Simulation summary

- intermetallic CoSn2 (I4/mcm, tetragonal): PBEsol cell volume V 212.8 Å³, number of atoms in the cell 12
- Na2TiWO6 (sodium titanium tungsten oxide) (P2_1/c, monoclinic): r²SCAN cell volume V (Z = 2) 220.0 Å³
- intermetallic TaZn2 (Fd-3m, cubic): optB88-vdW cell volume V (Z = 8) 357.3 Å³
- LuTiSi (P4/nmm): LDA cell volume V (Z = 2) 110.1 Å³, volume per atom 18.35 Å³
- Ti2NbSi (titanium niobium silicide) (Cmcm, orthorhombic): r²SCAN cell volume V (16 atoms) 261.0 Å³
- In2Al2PSb3 (P3m1, trigonal): PBEsol cell volume V (8 atoms) 235.3 Å³
- NaLi2V3O6 (Cm): r2SCAN+rVV10 cell volume V 205.8 Å³, number of formula units Z 2
- greenockite (CdS): CHGNet 0.3.0 (machine-learned potential) cell volume V (Z = 2) 104.9 Å³, volume per atom 26.23 Å³